Q: What does r2SCAN give for tetragonal LaCuGeN (space group P4/nmm, no. 129)?
A: The volume is 16.6 Å³ per atom.